Li2UZr2Se6 [C2/m]
functional: r²SCAN
energy above the hull (EAH): 36 meV per atom
cohesive energy: 4.76 eV per atom
electronic density of states at the Fermi level N(E_F): 0.33 per eV per atom
bare electronic specific heat coefficient γ: 8.6 mJ/(mol K²)
mass per unit volume: 5.82 g/cm³
formation energy with SOC: -1.554 eV per atom

L10 VPt
functional: GGA-PBEsol
remark: doubtful: the smearing may have much effect on the result
isobaric heat capacity at 300 K: 48.40 J/(mol K)
third-law entropy at 298.15 K: 63.38 J/(mol K)

Co2Cu2Ni3 [P-1]
functional: PBEsol+DMFT
γ: 135.10 mJ/(mol K²)

Ba2LuBiO6 [R-3]
functional: r²SCAN
isochoric heat capacity C_V at T = 50 K: 58 J/(mol K)
isochoric heat capacity C_V at T = 100 K: 122 J/(mol K)
isochoric heat capacity C_V at T = 200 K: 184 J/(mol K)
isochoric heat capacity C_V at T = 298 K: 212 J/(mol K)
isochoric heat capacity C_V at T = 600 K: 238 J/(mol K)
isochoric heat capacity C_V at T = 1000 K: 245 J/(mol K)